Calculations on wurtzite GaP with PBEsol on HSE06 bands with spin–orbit coupling yield a μh along c at room temperature of 171.0 cm2/V·s. Measurements on GaP (zincblende, F-43m) find a hole mobility of 150 cm²/(V s) (300 K).
With PBEsol on HSE06 bands with spin–orbit coupling, we obtain for AlBNP (R3m) (remark: doubtful) a μh along c at room temperature of 13.89 cm2/V·s.